a model fitted to full electron-phonon transport (PBEsol, on bands fitted to HSE06's, with spin-orbit coupling) predicts that GaAlP2 [P6_3mc] (carriers: holes) has a p-type PF_max (averaged over directions, model fitted to full electron-phonon matrix elements) of 15 μW/(cm K²). a model fitted to full electron-phonon transport (PBEsol, on bands fitted to HSE06's, with spin-orbit coupling) predicts that Ba2OTe [P4/nmm] has a p-type PF_max (averaged over directions, model fitted to full electron-phonon matrix elements) of 4.9 μW/(cm K²).